Simulation summary

Compound  Symmetry  System  Functional  Remark  Result
Hg2GeO4  Fddd  p-type conduction  r²SCAN+SOC  The undoped crystal's own electrons and holes change the coefficient by 10 μV/K or more up to 10¹⁸ per cm³ at 900 K, and the second set's often at heavier doping and lower temperature too. Those values hang on the gap, and on giving electrons and holes the same relaxation time. r2SCAN usually makes a gap too narrow. HSE06 gives these bands a gap of 2.47 eV  highest power factor over relaxation time (300 K) 25 ×10¹⁰ W/(m K² s); highest power factor over relaxation time (600 K) 28 ×10¹⁰ W/(m K² s); highest power factor over relaxation time (900 K) 27 ×10¹⁰ W/(m K² s)
ScInIrO6  P-31c  -  r2SCAN meta-GGA  -  mean on site force constant (Sc) 227 N/m; mean on site force constant (In) 191 N/m; mean on site force constant (Ir) 731 N/m; mean on site force constant (O) 215 N/m